palladium (Pd) [Fm-3m, no. 225]
functional: PET-OMAD-S (machine-learned potential)
orientation-averaged linear thermal expansion coefficient α_L(300 K): 13.07 ×10⁻⁶ K⁻¹
average Grüneisen parameter at 300 K: 2.966
C_p at 300 K: 24.66 J/(mol K)
S(298.15 K): 35.59 J/(mol K)
lab value: linear thermal expansion coefficient = 11.1 10⁻⁶/K (fcc, 293 to 373 K), Grüneisen parameter = 2.28, heat capacity = 25.8 J/(mol K) (273 to 373 K, mean, 99.5% commercial purity), standard entropy = 37.6 J/(mol K) (298 K)

Zr2CuIn [P4/mmm, no. 123]
functional: r2SCAN meta-GGA
ΔE_hull: 86 meV atom⁻¹
cohesive energy (E_coh): 4.68 eV per atom
N(E_F): 0.58 per eV per atom
Sommerfeld parameter γ from the bare DOS at E_F: 5.52 mJ/(mol K²)
density ρ: 7.69 g/cm^3

Mn3FeO4 [I-42m], temperature: 300
functional: PET-OMat, anharmonic (SCPH), at 300 K, on a structure that the potential relaxed and DFT didn't
V(300 K) from SCPH with an ML potential: 14.13 Å³/atom
SCPH vibrational entropy S_vib at 300 K (MLIP): 199.2 J/(mol K)

Au2RuBr6 [R-3, no. 148], lattice fixed to that of Ag2RuBr6
functional: PBEsol+DMFT
coefficient of the T-linear term in the electronic heat capacity: 36.036 mJ/(mol K²)

Mn3Cr4CmO12 [Im-3, no. 204]
functional: r2SCAN+U
constant-volume heat capacity at 50 K: 0.25 k_B per atom
constant-volume heat capacity at 100 K: 0.77 k_B per atom
constant-volume heat capacity at 200 K: 1.68 k_B per atom
constant-volume heat capacity at 298 K: 2.21 k_B per atom
constant-volume heat capacity at 600 K: 2.75 k_B per atom
constant-volume heat capacity at 1000 K: 2.91 k_B per atom

SmPS [Pnma, no. 62]
functional: r2SCAN meta-GGA
entropy of lattice vibrations at 50 K: 7.2 J/(mol K)
entropy of lattice vibrations at 100 K: 25.5 J/(mol K)
entropy of lattice vibrations at 200 K: 60.9 J/(mol K)
entropy of lattice vibrations at 298 K: 86.7 J/(mol K)
entropy of lattice vibrations at 600 K: 136.2 J/(mol K)
entropy of lattice vibrations at 1000 K: 173.7 J/(mol K)

ScAlN2 [P-3m1]
functional: r2SCAN meta-GGA
frequency of the lowest Γ-point optical mode (negative values denote imaginary frequencies): 128.2 cm⁻¹
orientation-averaged linear thermal expansion coefficient α_L(300 K): 8.069 ×10⁻⁶ K⁻¹
average Grüneisen parameter at 300 K: 1.906
C_p at 300 K: 72.32 J/(mol K)
S(298.15 K): 56.60 J/(mol K)

HfZrCoSi2 [I-4m2, no. 119]
functional: PBEsol+DMFT
coefficient of the T-linear term in the electronic heat capacity: 20.820 mJ/(mol K²)

K3Cu2Br2Cl5 [I4/mmm, no. 139]
functional: r2SCAN+U+rVV10
ΔE_hull: 30 meV atom⁻¹
N(E_F): 0.17 per eV per atom
Sommerfeld parameter γ from the bare DOS at E_F: 4.8 mJ/(mol K²)
density ρ: 3.27 g/cm^3

TaNb6Rh2 [C2/m, no. 12]
functional: r2SCAN meta-GGA
ΔE_hull: 63 meV atom⁻¹
cohesive energy (E_coh): 6.61 eV per atom
N(E_F): 0.72 per eV per atom
Sommerfeld parameter γ from the bare DOS at E_F: 15.30 mJ/(mol K²)
density ρ: 10.24 g/cm^3
energy of formation including the spin-orbit interaction: -0.231 eV per atom

Sc4NiRh2Zn [R-3m]
functional: r2SCAN meta-GGA
ΔE_hull: 30 meV atom⁻¹
cohesive energy (E_coh): 4.87 eV per atom
N(E_F): 0.56 per eV per atom
Sommerfeld parameter γ from the bare DOS at E_F: 10.56 mJ/(mol K²)
density ρ: 6.29 g/cm^3

Ru2HfGa [P4/mmm, no. 123]
functional: r2SCAN meta-GGA
ΔE_hull: 9 meV atom⁻¹
cohesive energy (E_coh): 6.10 eV per atom
N(E_F): 0.50 per eV per atom
Sommerfeld parameter γ from the bare DOS at E_F: 4.72 mJ/(mol K²)
density ρ: 12.39 g/cm^3
energy of formation including the spin-orbit interaction: -0.653 eV per atom

LaZn3Si2 [C2/m, no. 12]
functional: r2SCAN meta-GGA
ΔE_hull: 116 meV atom⁻¹
cohesive energy (E_coh): 3.27 eV per atom
N(E_F): 0.31 per eV per atom
Sommerfeld parameter γ from the bare DOS at E_F: 4.32 mJ/(mol K²)
density ρ: 5.87 g/cm^3

BaMnSbF [P4/nmm, no. 129]
functional: r2SCAN+rVV10
constant-volume heat capacity at 50 K: 35.6 J/(mol K)
constant-volume heat capacity at 100 K: 68.8 J/(mol K)
constant-volume heat capacity at 200 K: 89.6 J/(mol K)
constant-volume heat capacity at 298 K: 95.2 J/(mol K)
constant-volume heat capacity at 600 K: 98.4 J/(mol K)
constant-volume heat capacity at 1000 K: 99.2 J/(mol K)

TaAu3 [Pmmn, no. 59]
functional: r2SCAN meta-GGA
ΔE_hull: 60 meV atom⁻¹
cohesive energy (E_coh): 4.57 eV per atom
N(E_F): 0.32 per eV per atom
Sommerfeld parameter γ from the bare DOS at E_F: 3.00 mJ/(mol K²)
density ρ: 18.58 g/cm^3
energy of formation including the spin-orbit interaction: -0.049 eV per atom

Ta2NbP3 [R32, no. 155]
functional: PBEsol+DMFT
coefficient of the T-linear term in the electronic heat capacity: 2.400 mJ/(mol K²)

Ba2Al2Sb3 [C2/m, no. 12]
functional: r2SCAN+rVV10
ΔE_hull: 81 meV atom⁻¹
cohesive energy (E_coh): 3.66 eV per atom
N(E_F): 0.22 per eV per atom
Sommerfeld parameter γ from the bare DOS at E_F: 3.71 mJ/(mol K²)
density ρ: 4.97 g/cm^3
energy of formation including the spin-orbit interaction: -0.757 eV per atom

Rb2Ba2SbP [Cmm2], element: Ba
functional: r2SCAN+rVV10, harmonic
ratio of upper to lower edge energy of the lowest-energy phonon gap with the r2SCAN meta-GGA (taken as 1 if gapless): 1.13
zero-point energy (ZPE) calculated with r2SCAN: 15.8 meV atom⁻¹
S_vib(298 K, r2SCAN): 311.4 J/(mol K)
barium phonon band centre ω_av (r2SCAN): 78 cm⁻¹
average force constant of the Ba atoms from the r2SCAN meta-GGA: 59 N/m
RMS displacement of Ba along one axis at 0 K (r2SCAN): 0.0456 angstrom

L21 MgNi2Sb
functional: r2SCAN, quasi-harmonic to first order, at constant pressure, with the electrons' part, if any
C_p(300 K) from r2SCAN: 101.6 J/(mol K)

FeB-type LaSi [Pnma]
functional: r2SCAN meta-GGA
heat capacity C_p at 300 K: 48.4 J/(mol K)
specific heat capacity at 300 K: 0.289 J/g·K
C_el: 0.8 J/(mol K)

La6Mg23Bi [Fm-3m, no. 225]
functional: r2SCAN meta-GGA
ΔE_hull: 0.0 meV atom⁻¹
cohesive energy (E_coh): 2.38 eV per atom
N(E_F): 0.61 per eV per atom
Sommerfeld parameter γ from the bare DOS at E_F: 43.2 mJ/(mol K²)
density ρ: 3.33 g/cm^3
energy of formation including the spin-orbit interaction: -0.206 eV per atom

LaMgRh4 [F-43m, no. 216]
functional: r2SCAN meta-GGA
ΔE_hull: 66 meV atom⁻¹
cohesive energy (E_coh): 5.03 eV per atom
N(E_F): 0.80 per eV per atom
Sommerfeld parameter γ from the bare DOS at E_F: 11.28 mJ/(mol K²)
density ρ: 9.06 g/cm^3

Y4Te3 [I-43d]
functional: r2SCAN+rVV10
ΔE_hull: 83 meV atom⁻¹
cohesive energy (E_coh): 4.84 eV per atom
N(E_F): 0.26 per eV per atom
Sommerfeld parameter γ from the bare DOS at E_F: 4.27 mJ/(mol K²)
density ρ: 6.53 g/cm^3
energy of formation including the spin-orbit interaction: -1.274 eV per atom

dimolybdenum nitride (Mo2N) [P63/mmc, no. 194]
functional: r2SCAN meta-GGA
constant-volume heat capacity at 50 K: 7.5 J/(mol K)
constant-volume heat capacity at 100 K: 27.3 J/(mol K)
constant-volume heat capacity at 200 K: 50.7 J/(mol K)
constant-volume heat capacity at 298 K: 61.5 J/(mol K)
constant-volume heat capacity at 600 K: 70.8 J/(mol K)
constant-volume heat capacity at 1000 K: 73.5 J/(mol K)
lab value: Mo2N (phase not stated): heat capacity = 60.3 J/(mol K) (294 K, approximate)